## monoclinic PbAgLiSe₂ (P2/c)
PBEsol results
average electron effective mass: 0.27 mₑ

## monoclinic AcCe₂Rb₃Te₆ (C2/m)
r2SCAN+rVV10 results
average electron effective mass: 31.00 mₑ

## orthorhombic AgGd₂KS₄ (Cmcm)
r2SCAN results
average electron effective mass: 1.00 mₑ

## monoclinic PbCaNa₂O₄ (P2/m)
r2SCAN results
average electron effective mass: 0.36 mₑ

## K3NaOs2O8 (P-3m1)
r2SCAN results
average electron effective mass: 12.00 mₑ

## triclinic SrMgCrP₂O₈ (P-1)
r2SCAN+U results
average electron effective mass: 21.00 mₑ

## orthorhombic PbSnCaTe₃ (Imm2)
SCAN+rVV10 results
average electron effective mass: 0.12 mₑ

## cubic Mn₂La₂O₇ (Fd-3m)
r2SCAN+U results
average electron effective mass: 1.00 mₑ

## Cs2PdH2 (Pnnm)
r2SCAN+SOC results
remark: doubtful
average electron effective mass: 0.96 mₑ

## triclinic C₅H₄N₂O₃S₂ (P-1), -1.2% biaxial strain parallel to (001)
r2SCAN results
average electron effective mass: 2.26 mₑ

## KSr2NpCl8 (Pmmm)
r2SCAN+rVV10 results
average electron effective mass: 24.00 mₑ

## C15H10N2OS (P-1)
r2SCAN+rVV10 results
average electron effective mass: 26.00 mₑ

## orthorhombic HfP₂Se₆ (Fdd2)
r2SCAN+rVV10 results
average electron effective mass: 1.20 mₑ

## rhombohedral Cs₃B₁₂H₁₂I (R-3m)
r2SCAN results
average electron effective mass: 0.43 mₑ

## cubic Al₅In₃O₁₂ (Ia-3d)
r2SCAN results
average electron effective mass: 0.31 mₑ

## HgSn2ZnS4 (C2/m)
PBEsol results
remark: doubtful: the gap is so narrow that the bands may be inverted
average electron effective mass: 0.35 mₑ